{"compound": "Ba2Li7", "space_group": "R-3m, no. 166", "method": "r2SCAN meta-GGA", "interband imaginary permittivity ε″ at 3 eV": 1.6, "interband imaginary permittivity ε″ at 5 eV": 0.81}
{"compound": "Ga4CoLa", "space_group": "Cmcm, no. 63", "method": "r2SCAN meta-GGA", "interband imaginary permittivity ε″ at 0.5 eV": 58, "interband imaginary permittivity ε″ at 0.75 eV": 51, "interband imaginary permittivity ε″ at 1 eV": 42, "interband imaginary permittivity ε″ at 1.25 eV": 34, "interband imaginary permittivity ε″ at 1.5 eV": 30, "interband imaginary permittivity ε″ at 2 eV": 29}
{"compound": "La2Cu4AuSn3", "space_group": "P-4m2", "method": "r2SCAN meta-GGA", "interband imaginary permittivity ε″ at 3 eV": 10, "interband imaginary permittivity ε″ at 5 eV": 7.7}
{"compound": "AgBiO5As", "space_group": "C2/c, no. 15", "method": "r2SCAN meta-GGA", "interband imaginary permittivity ε″ at 0.5 eV": 1.8, "interband imaginary permittivity ε″ at 0.75 eV": 4.9, "interband imaginary permittivity ε″ at 1 eV": 5.0, "interband imaginary permittivity ε″ at 1.25 eV": 3.2, "interband imaginary permittivity ε″ at 1.5 eV": 2.4, "interband imaginary permittivity ε″ at 2 eV": 1.1}
{"compound": "AlCu3", "space_group": "P6_3/mmc, no. 194", "method": "r2SCAN meta-GGA", "interband imaginary permittivity ε″ at 3 eV": 8.0, "interband imaginary permittivity ε″ at 5 eV": 6.7}
{"compound": "Cu3Te2S", "space_group": "Cmcm, no. 63", "method": "r2SCAN meta-GGA", "interband imaginary permittivity ε″ at 3 eV": 4.5, "interband imaginary permittivity ε″ at 5 eV": 9.1}
{"compound": "FeMn3", "space_group": "Immm, no. 71", "method": "r2SCAN meta-GGA", "interband imaginary permittivity ε″ at 0.5 eV": 51, "interband imaginary permittivity ε″ at 0.75 eV": 44, "interband imaginary permittivity ε″ at 1 eV": 41, "interband imaginary permittivity ε″ at 1.25 eV": 39, "interband imaginary permittivity ε″ at 1.5 eV": 41, "interband imaginary permittivity ε″ at 2 eV": 34}
{"compound": "AlGa6Ag", "space_group": "P-1, no. 2", "method": "r2SCAN meta-GGA", "interband imaginary permittivity ε″ at 0.5 eV": 141, "interband imaginary permittivity ε″ at 0.75 eV": 105, "interband imaginary permittivity ε″ at 1 eV": 81, "interband imaginary permittivity ε″ at 1.25 eV": 60, "interband imaginary permittivity ε″ at 1.5 eV": 50, "interband imaginary permittivity ε″ at 2 eV": 31}
{"compound": "Ni2Pt3Au", "space_group": "P4/mmm", "method": "r2SCAN meta-GGA", "interband imaginary permittivity ε″ at 0.5 eV": 101, "interband imaginary permittivity ε″ at 0.75 eV": 58, "interband imaginary permittivity ε″ at 1 eV": 46, "interband imaginary permittivity ε″ at 1.25 eV": 33, "interband imaginary permittivity ε″ at 1.5 eV": 27, "interband imaginary permittivity ε″ at 2 eV": 20}
{"compound": "SnRu2La6", "space_group": "C2/m, no. 12", "method": "r2SCAN meta-GGA", "interband imaginary permittivity ε″ at 3 eV": 16, "interband imaginary permittivity ε″ at 5 eV": 7.1}
{"compound": "PdRh2MgB", "space_group": "P4/mmm, no. 123", "method": "r2SCAN meta-GGA", "interband imaginary permittivity ε″ at 0.5 eV": 28, "interband imaginary permittivity ε″ at 0.75 eV": 19, "interband imaginary permittivity ε″ at 1 eV": 22, "interband imaginary permittivity ε″ at 1.25 eV": 31, "interband imaginary permittivity ε″ at 1.5 eV": 34, "interband imaginary permittivity ε″ at 2 eV": 24}
{"compound": "CoNiPt", "space_group": "I4mm", "method": "r2SCAN meta-GGA", "interband imaginary permittivity ε″ at 0.5 eV": 79, "interband imaginary permittivity ε″ at 0.75 eV": 55, "interband imaginary permittivity ε″ at 1 eV": 46, "interband imaginary permittivity ε″ at 1.25 eV": 39, "interband imaginary permittivity ε″ at 1.5 eV": 30, "interband imaginary permittivity ε″ at 2 eV": 29}
{"compound": "Sn3SrSe4", "space_group": "Cmmm, no. 65", "method": "r2SCAN+rVV10", "interband imaginary permittivity ε″ at 3 eV": 18, "interband imaginary permittivity ε″ at 5 eV": 8.0}
{"compound": "AlPt2Mg3", "space_group": "Fd-3m, no. 227", "method": "r2SCAN meta-GGA", "interband imaginary permittivity ε″ at 0.5 eV": 87, "interband imaginary permittivity ε″ at 0.75 eV": 41, "interband imaginary permittivity ε″ at 1 eV": 26, "interband imaginary permittivity ε″ at 1.25 eV": 18, "interband imaginary permittivity ε″ at 1.5 eV": 22, "interband imaginary permittivity ε″ at 2 eV": 19}
{"compound": "Ag5Mg4Sc", "space_group": "P4/mmm, no. 123", "method": "r2SCAN meta-GGA", "interband imaginary permittivity ε″ at 3 eV": 6.0, "interband imaginary permittivity ε″ at 5 eV": 3.1}
{"compound": "Tl5Ca3Cl12", "space_group": "P-62m", "method": "r2SCAN+rVV10", "interband imaginary permittivity ε″ at 3 eV": 0.21, "interband imaginary permittivity ε″ at 5 eV": 2.2}
{"compound": "Al4Pt3PdLa2", "space_group": "P-4m2, no. 115", "method": "r2SCAN meta-GGA", "interband imaginary permittivity ε″ at 0.5 eV": 77, "interband imaginary permittivity ε″ at 0.75 eV": 56, "interband imaginary permittivity ε″ at 1 eV": 40, "interband imaginary permittivity ε″ at 1.25 eV": 21, "interband imaginary permittivity ε″ at 1.5 eV": 17, "interband imaginary permittivity ε″ at 2 eV": 11}
{"compound": "Yb2InGe2", "space_group": "P4/mbm", "method": "r2SCAN meta-GGA", "interband imaginary permittivity ε″ at 0.5 eV": 38, "interband imaginary permittivity ε″ at 0.75 eV": 56, "interband imaginary permittivity ε″ at 1 eV": 31, "interband imaginary permittivity ε″ at 1.25 eV": 20, "interband imaginary permittivity ε″ at 1.5 eV": 23, "interband imaginary permittivity ε″ at 2 eV": 17}
{"compound": "ZnRh6Zr5", "space_group": "Immm, no. 71", "method": "r2SCAN meta-GGA", "interband imaginary permittivity ε″ at 0.5 eV": 96, "interband imaginary permittivity ε″ at 0.75 eV": 40, "interband imaginary permittivity ε″ at 1 eV": 23, "interband imaginary permittivity ε″ at 1.25 eV": 19, "interband imaginary permittivity ε″ at 1.5 eV": 17, "interband imaginary permittivity ε″ at 2 eV": 12}
{"compound": "SrZn2SnGe", "space_group": "I4mm", "method": "r2SCAN meta-GGA", "interband imaginary permittivity ε″ at 3 eV": 18, "interband imaginary permittivity ε″ at 5 eV": 5.8}
{"compound": "Zn3Au4CuSr2", "space_group": "P-4m2, no. 115", "method": "r2SCAN meta-GGA", "interband imaginary permittivity ε″ at 3 eV": 5.3, "interband imaginary permittivity ε″ at 5 eV": 4.3}
{"compound": "Zn3Ba2Ge5", "space_group": "Ibam, no. 72", "method": "r2SCAN meta-GGA", "interband imaginary permittivity ε″ at 0.5 eV": 70, "interband imaginary permittivity ε″ at 0.75 eV": 38, "interband imaginary permittivity ε″ at 1 eV": 29, "interband imaginary permittivity ε″ at 1.25 eV": 21, "interband imaginary permittivity ε″ at 1.5 eV": 17, "interband imaginary permittivity ε″ at 2 eV": 19}
{"compound": "In3Ag4", "space_group": "I4/mmm, no. 139", "method": "r2SCAN meta-GGA", "interband imaginary permittivity ε″ at 0.5 eV": 110, "interband imaginary permittivity ε″ at 0.75 eV": 75, "interband imaginary permittivity ε″ at 1 eV": 41, "interband imaginary permittivity ε″ at 1.25 eV": 29, "interband imaginary permittivity ε″ at 1.5 eV": 26, "interband imaginary permittivity ε″ at 2 eV": 19}
{"compound": "Hf2CuAg3", "space_group": "P4mm", "method": "r2SCAN meta-GGA", "interband imaginary permittivity ε″ at 3 eV": 11, "interband imaginary permittivity ε″ at 5 eV": 10}